Calculated properties

DFT-r2SCAN predicts that Ba₃Hg₁₀In (space group #71) has an average Bader volume per Ba atom of 28.3 Å^3, an average Bader volume per Hg atom of 29.3 Å^3 and an average Bader volume per In atom of 24.6 Å^3.
r²SCAN+U predicts that CuFe(PO₄)₂ (space group #11) has an average Bader volume per Cu atom of 10.2 Å^3, an average Bader volume per Fe atom of 8.0 Å^3, an average Bader volume per P atom of 2.8 Å^3 and an average Bader volume per O atom of 14.9 Å^3.
DFT-r2SCAN predicts that V₃MnRu₄ (space group #47) has an average Bader volume per V atom of 9.2 Å^3, an average Bader volume per Mn atom of 10.4 Å^3 and an average Bader volume per Ru atom of 17.4 Å^3.
DFT-r2SCAN gives RbNi4As3 (space group P4/mmm) an average Bader volume per Rb atom of 25.8 Å^3, an average Bader volume per Ni atom of 12.7 Å^3 and an average Bader volume per As atom of 22.7 Å^3.
r²SCAN+U gives Ag₂CuCoF₆ (space group #14) an average Bader volume per Ag atom of 17.9 Å^3, an average Bader volume per Cu atom of 8.5 Å^3, an average Bader volume per Co atom of 8.8 Å^3 and an average Bader volume per F atom of 11.9 Å^3.
DFT-r2SCAN gives Sc₆Zn₃Ga (space group #11) an average Bader volume per Sc atom of 13.5 Å^3, an average Bader volume per Zn atom of 27.9 Å^3 and an average Bader volume per Ga atom of 32.0 Å^3.
r²SCAN+rVV10 gives La2MgCBi (space group P4/mmm) an average Bader volume per La atom of 23.9 Å^3, an average Bader volume per Mg atom of 8.8 Å^3, an average Bader volume per C atom of 23.3 Å^3 and an average Bader volume per Bi atom of 46.0 Å^3.
DFT-r2SCAN gives Hf₂TiRu (space group #123) an average Bader volume per Hf atom of 17.3 Å^3, an average Bader volume per Ti atom of 16.4 Å^3 and an average Bader volume per Ru atom of 22.8 Å^3.
r²SCAN+rVV10 gives BaAuSb (space group I41md) an average Bader volume per Ba atom of 27.8 Å^3, an average Bader volume per Au atom of 30.7 Å^3 and an average Bader volume per Sb atom of 33.6 Å^3.
r²SCAN+rVV10 predicts that Ca5PbCl12 (space group C2/m) has an average Bader volume per Ca atom of 13.3 Å^3, an average Bader volume per Pb atom of 23.9 Å^3 and an average Bader volume per Cl atom of 33.9 Å^3.
DFT-r2SCAN gives Au₁₃Zn₃ (space group #99) an average Bader volume per Au atom of 18.1 Å^3 and an average Bader volume per Zn atom of 11.5 Å^3.
DFT-r2SCAN gives TaNbB₃ (space group #63) an average Bader volume per Ta atom of 12.8 Å^3, an average Bader volume per Nb atom of 11.3 Å^3 and an average Bader volume per B atom of 8.6 Å^3.
DFT-r2SCAN predicts that Pd₃Au₂Ga (space group #65) has an average Bader volume per Pd atom of 15.6 Å^3, an average Bader volume per Au atom of 17.8 Å^3 and an average Bader volume per Ga atom of 11.4 Å^3.
r²SCAN+rVV10 gives Ca₃LaSb₃ (space group #198) an average Bader volume per Ca atom of 15.5 Å^3, an average Bader volume per La atom of 24.7 Å^3 and an average Bader volume per Sb atom of 48.5 Å^3.
r²SCAN+U predicts that Y2ZnMnO6 (space group P21/c) has an average Bader volume per Y atom of 11.9 Å^3, an average Bader volume per Zn atom of 8.2 Å^3, an average Bader volume per Mn atom of 6.5 Å^3 and an average Bader volume per O atom of 11.9 Å^3.
r²SCAN+rVV10 gives HgZnS₂ (space group #62) an average Bader volume per Hg atom of 23.4 Å^3, an average Bader volume per Zn atom of 13.0 Å^3 and an average Bader volume per S atom of 25.5 Å^3.
DFT-r2SCAN gives Sr₂AgAu₃Zn₄ (space group #115) an average Bader volume per Sr atom of 19.3 Å^3, an average Bader volume per Ag atom of 22.8 Å^3, an average Bader volume per Au atom of 28.6 Å^3 and an average Bader volume per Zn atom of 16.4 Å^3.
r²SCAN+U predicts that Cs₅LiFe₂F₁₂ (space group #166) has an average Bader volume per Cs atom of 34.7 Å^3, an average Bader volume per Li atom of 2.9 Å^3, an average Bader volume per Fe atom of 7.2 Å^3 and an average Bader volume per F atom of 15.8 Å^3.
DFT-r2SCAN predicts that CaFeIr (space group #74) has an average Bader volume per Ca atom of 12.4 Å^3, an average Bader volume per Fe atom of 15.0 Å^3 and an average Bader volume per Ir atom of 24.6 Å^3.
DFT-r2SCAN gives Sc₃GaAl (space group #63) an average Bader volume per Ga atom of 27.4 Å^3 and an average Bader volume per Al atom of 27.8 Å^3.
DFT-r2SCAN gives Na2ZnB6O11 (space group C2/c) an average Bader volume per Na atom of 8.5 Å^3, an average Bader volume per Zn atom of 12.0 Å^3, an average Bader volume per B atom of 1.4 Å^3 and an average Bader volume per O atom of 15.6 Å^3.
DFT-r2SCAN gives CaPd₂As₂ (space group #139) an average Bader volume per Ca atom of 14.1 Å^3, an average Bader volume per Pd atom of 19.4 Å^3 and an average Bader volume per As atom of 20.9 Å^3.
DFT-r2SCAN gives BaMg₆Sn₄ (space group #187) an average Bader volume per Ba atom of 30.0 Å^3, an average Bader volume per Mg atom of 8.6 Å^3 and an average Bader volume per Sn atom of 51.8 Å^3.
DFT-r2SCAN gives Mn6Ni16P7 (space group Fm-3m) an average Bader volume per Mn atom of 11.3 Å^3, an average Bader volume per Ni atom of 10.4 Å^3 and an average Bader volume per P atom of 12.9 Å^3.
DFT-r2SCAN predicts that Y3Ni2Ge4 (space group C2/m) has an average Bader volume per Y atom of 15.7 Å^3, an average Bader volume per Ni atom of 17.7 Å^3 and an average Bader volume per Ge atom of 22.9 Å^3.
DFT-r2SCAN gives Sr₃Al₁₁ (space group #71) an average Bader volume per Sr atom of 18.8 Å^3 and an average Bader volume per Al atom of 22.6 Å^3.
DFT-r2SCAN gives Zr₈Ga₂C₃N₃ (space group #164) an average Bader volume per Zr atom of 12.8 Å^3, an average Bader volume per Ga atom of 24.6 Å^3, an average Bader volume per C atom of 14.4 Å^3 and an average Bader volume per N atom of 12.8 Å^3.
r²SCAN+U+rVV10 gives Rb₂NiHCl₆ (space group #12) an average Bader volume per Rb atom of 26.7 Å^3, an average Bader volume per Ni atom of 9.8 Å^3, an average Bader volume per H atom of 2.5 Å^3 and an average Bader volume per Cl atom of 28.2 Å^3.
r²SCAN+U gives BaCu(PO₄)Cl (space group #19) an average Bader volume per Ba atom of 23.6 Å^3, an average Bader volume per Cu atom of 10.8 Å^3, an average Bader volume per P atom of 2.8 Å^3, an average Bader volume per O atom of 14.6 Å^3 and an average Bader volume per Cl atom of 29.4 Å^3.
r²SCAN+rVV10 gives MnAl₂Te₄ (space group #121) an average Bader volume per Mn atom of 17.1 Å^3, an average Bader volume per Al atom of 8.7 Å^3 and an average Bader volume per Te atom of 46.0 Å^3.
DFT-r2SCAN predicts that TaNb₂Ru₃ (space group #51) has an average Bader volume per Ta atom of 12.9 Å^3, an average Bader volume per Nb atom of 13.5 Å^3 and an average Bader volume per Ru atom of 18.3 Å^3.
r²SCAN+rVV10 predicts that Ca₂ZnBi₂ (space group #72) has an average Bader volume per Ca atom of 15.8 Å^3, an average Bader volume per Zn atom of 17.7 Å^3 and an average Bader volume per Bi atom of 49.0 Å^3.